First-principles data

Within r²SCAN+U, CaMn₂O₄ (space group #70) is found to have a net magnetic moment μ of 0.0 μB/atom.
Within r2SCAN, ZnMnCrS4 (space group Imma) is found to have a S 3p PDOS per atom integrated over occupied states of 4.9 and a normalized first moment of the occupied S 3p projected density of states about E_F of -3.63 eV.
SrMn₄F₁₂ (space group #229) was studied in r²SCAN+U, where its absorption cross section per unit volume of a small sphere in water from 400 to 700 nm equals 2.3 μm²/μm³ and its absorption cross section per unit volume of a small sphere in water from 700 to 1350 nm equals 42 μm²/μm³.
Within r²SCAN+rVV10, Ba₈RhAg₂ (space group #12) is found to have a magnetization of 0.016 T and a spin polarization at the Fermi level of 8 %.
Y8C3OS4 (space group R-3m) was studied in r2SCAN, where its modulus of rigidity (G) equals 80.2 GPa, its Young's modulus equals 195 GPa, its ν equals 0.21, its ρ equals 4.99 g/cm³, its B equals 113 GPa and its universal anisotropy factor A_U equals 0.16.
Within r2SCAN, Ba₂Nb₂O₇ (space group #36) (at a temperature of 600 K) is found to have a median speed of heat-carrying phonons along the highest-κ direction of 2.3 km/s and a median relaxation time of heat-carrying phonons along the highest-κ direction of 0.56 ps.
Sr₂CaZn₂ (space group #127) was studied in r2SCAN, where its Sr 4d partial density of states at the Fermi level per eV per Sr atom equals 1.14, its Ca 3d partial density of states at the Fermi level per eV per Ca atom equals 0.76 and its Zn 3d partial density of states at the Fermi level per eV per Zn atom equals 0.005.
The (017) face of Zn₂AlO₂N (space group #44) was studied in r2SCAN, where its surface energy γ equals 1.6 J/m².
The (100) surface of Ti3O4 (space group I4/mmm) was studied in r2SCAN, where its r²SCAN ΔE_ads(H) equals -0.104 eV.
Within r²SCAN+rVV10, zinc(II) chloride (space group #137) is found to have a F_vib(50 K) of 31 meV atom⁻¹, a F_vib(100 K) of 26 meV atom⁻¹, a F_vib(200 K) of 5 meV atom⁻¹, a F_vib(298 K) of -27 meV atom⁻¹, a F_vib(600 K) of -167 meV atom⁻¹ and a F_vib(1000 K) of -411 meV atom⁻¹.
Within r2SCAN, NiRh₄Zn₅ (space group #123) is found to have a N(E_F) of 0.41 per eV per atom.
Within HSE06, the (11-1) surface of Ag2NiCr2S6 (space group C2/m) (ending in S over AgCr, from the bulk band edges) is found to have a surface ionization energy of 6.5 eV.
ordered AgAlSeTe₀.₅S₀.₅ (space group #1) (P = 2 GPa) was studied in r2SCAN, where its wavenumber of the lowest-lying optical phonon at the Brillouin zone centre (negative if imaginary) equals 35.75 cm-1, its orientationally averaged electronic relative permittivity ε_r,∞ equals 6.441 and its mean long-wavelength refractive index equals 2.538.
Within r²SCAN+rVV10, HgC2NH2I2 (space group P-1) is found to have an energy separation between the two highest valence bands of 0.04 eV.
CaFeV(P₂O₇)₂ (space group #1) was studied in r²SCAN+U, where its mean atomic volume equals 13 Å³ per atom.
barium disilicate (space group #62) was studied in HSE06, where its calculated E_gap equals 6.6 eV.
Tl₃LaSb₂Se₆ (space group #12) was studied in r²SCAN+rVV10, where its energy above the ground-state hull equals 12 meV atom⁻¹, its energy of cohesion equals 3.56 eV atom⁻¹, its ρ equals 6.92 g/cm³ and its heat of formation with spin-orbit effects included equals -0.760 eV atom⁻¹.
SrTb₂S₄ (space group #62) (at a temperature of 600 K) was studied in r2SCAN, where its phononic part of the thermal conductivity for heat flow along the crystallographic a axis equals 0.67 W/(m·K), its lattice thermal conductivity κ_l in the b direction equals 1.7 W/(m·K) and its κ_L,c equals 0.96 W/(m·K).
Hf₂Mn₁₂P₇ (space group #174) was studied in r2SCAN, where its largest spin magnetic moment in an atom-centered sphere equals 3.49 Bohr magnetons.
V₂RuIr₅ (space group #55) was studied in r2SCAN, where its absorption cross section per unit volume of a small sphere in water from 400 to 700 nm equals 5.9 μm²/μm³ and its absorption cross section per unit volume of a small sphere in water from 700 to 1350 nm equals 2.2 μm²/μm³.
Ti₂NbAuN (space group #123) was studied in r2SCAN, where its unscreened Drude plasma energy equals 2.39 eV, its unscreened plasma energy (minimum over polarisation directions) equals 2.22 eV, its lowest-energy plasmon equals 13.27 eV, its solar absorptance α_s (opaque) equals 43 %, its VLT (10 nm film) equals 19 % and its spectral extent of optical hyperbolicity equals 0.00 eV.
Within r2SCAN, Ca3Ag4Zn2 (space group C2/m) is found to have an ε_2 at 0.5 eV excluding the intraband (Drude) term of 90, an ε_2 at 0.75 eV excluding the intraband (Drude) term of 40, an ε_2 at 1 eV excluding the intraband (Drude) term of 25, an ε_2 at 1.25 eV excluding the intraband (Drude) term of 19, an ε_2 at 1.5 eV excluding the intraband (Drude) term of 17 and an ε_2 at 2 eV excluding the intraband (Drude) term of 11.
Within r²SCAN+rVV10, C₇H₇ClN₂S (space group #2) is found to have an electron m* at 8° relative to [111̄] of 2.7 m₀ and an electron m* at 21° relative to [11̄1̄] of 5.7 m₀.
Within r2SCAN, YMg2In (space group F-43m) is found to have an absorption cross section per unit volume of a small sphere in water from 400 to 700 nm of 11 μm²/μm³ and an absorption cross section per unit volume of a small sphere in water from 700 to 1350 nm of 6.4 μm²/μm³.
Within r²SCAN+rVV10, C10H14ClMnN5O5 (space group P-1) is found to have an average QTAIM atomic volume of Mn of 10.1 Å3, an average QTAIM atomic volume of C of 10.0 Å3, an average QTAIM atomic volume of O of 17.0 Å3, an average QTAIM atomic volume of N of 12.1 Å3, an average QTAIM atomic volume of H of 3.8 Å3 and an average QTAIM atomic volume of Cl of 32.1 Å3.
Within LDA, gallium mononitride (space group #136) is found to have a hole effective mass m_h* harmonically averaged over directions of 0.810 m₀. Experiment gives GaN (hexagonal, P63mc) a hole mass of 0.8 m_e (300 K).
Within r2SCAN, a dilute Al solute in La₉Ru₄In₅ (space group #139) (remark: it replaces In) is found to have a solution enthalpy at the solid solubility limit of 0.54 eV and a volume difference relative to the pure host of -4.1 Å³ per solute atom.
Cu2HfP2 (space group P-3m1) (at 2 GPa) was studied in HSE06, where its mean atomic volume equals 15 Å³ per atom.
Within HSE06, an O interstitial in defect spinel Zn₂Ti₃O₈ is found to have a charge-state transition level (-2/0) referenced to the VBM of 3.04 eV and a charge-state transition level (-2/0) under the CBM of 1.37 eV.
Y₈PdGa₂ (space group #12) was studied in r2SCAN, where its R(450 nm) equals 46 %, its R(550 nm) equals 52 %, its R(633 nm) equals 55 % and its R(650 nm) equals 55 %.
Within r²SCAN shifted to the HSE06 gap, Zr₂ON₂ (space group #1) is found to have an absorption threshold for vertical transitions at α = 1 μm⁻¹ of 3.23 eV, a calculated offset of the absorption onset above the band gap of 0.49 eV, an absorption threshold for vertical transitions at α = 10 μm⁻¹ of 3.86 eV, a 589 nm absorption coefficient due to k-conserving transitions of 0.00 per μm and an ideal solar conversion efficiency of a 0.5 micron thick PV cell without phonon-assisted absorption of 2.9 %.
Within r²SCAN+rVV10, Ca₈Bi₃Sb₃ (space group #5) (at a temperature of 600 K) (remark: metallic, and in good metals electrons carry most of the heat; the lattice part leaves out scattering by electrons, so may be too high) is found to have a lattice contribution to the thermal conductivity along a within one grain of size 100 nm of 0.52 W/(m·K), an intragrain lattice thermal conductivity along b for a grain size of 100 nm of 0.51 W/(m·K) and a κ_L along c in a single 100 nm grain of 0.51 W/(m·K).